Formula & Space group & System & Theory & Remark & Result \\
\hline
calcite-type GaBO3 & - & - & DFT (r2SCAN) & - & magnitude of the B quadrupole coupling constant 2.80 MHz; maximum boron nuclear quadrupole resonance (NQR) frequency 1.40 MHz; principal component of the electric field gradient at the oxygen site -9.38 ×10²¹ V/m²; η of the EFG at O 0.15; magnitude of the O quadrupole coupling constant 5.81 MHz; maximum oxygen nuclear quadrupole resonance (NQR) frequency 1.73 MHz \\
fcc Pt(100)/cubic CeO2(111) contact & - & - & r2SCAN+rVV10 with HSE06 band edges & this method failed a lab check: a barrier's change between two metals on one substrate & Schottky barrier Φn 0.785 eV; Schottky barrier Φp 2.69 eV \\
TaScO4 & I-4m2, No. 119 & - & DFT (PBEsol) & - & bulk modulus B0 177 GPa \\
Zr2HfS2Se4 & P3m1, No. 156 & at 1.5 GPa & rVV10 & - & lowest ω_opt(Γ) (< 0 if imaginary) 25.15 cm-1 \\
MgSrSi & Pnma, No. 62 & free carriers (electrons) & HSE06 + spin-orbit coupling & - & absolute Seebeck coefficient S(T = 900 K) at doping level N = 1e+18 cm⁻³ -90 uV/K; absolute Seebeck coefficient S(T = 900 K) at doping level N = 1e+19 cm⁻³ -218 uV/K; absolute Seebeck coefficient S(T = 900 K) at doping level N = 1e+20 cm⁻³ -235 uV/K; absolute Seebeck coefficient S(T = 900 K) at doping level N = 1e+21 cm⁻³ -123 uV/K \\
C7H5KOS & C2/c, No. 15 & - & r2SCAN+rVV10 & - & average QTAIM atomic volume of K 20.6 Å^3; average QTAIM atomic volume of H 6.9 Å^3; average QTAIM atomic volume of C 10.8 Å^3; average QTAIM atomic volume of O 16.7 Å^3; average QTAIM atomic volume of S 30.8 Å^3 \\
RhCo2La6 & P-31m, No. 162 & - & r2SCAN+rVV10 & - & colour parameter L* 78; CIE 1976 a* coordinate -2; CIELAB b* -3; CIE 1976 a,b chroma 3 \\
V2TiTe6 & C2/m, No. 12 & - & r2SCAN+rVV10 & - & average QTAIM atomic volume of Ti 10.8 Å^3; average QTAIM atomic volume of V 11.6 Å^3; average QTAIM atomic volume of Te 33.7 Å^3 \\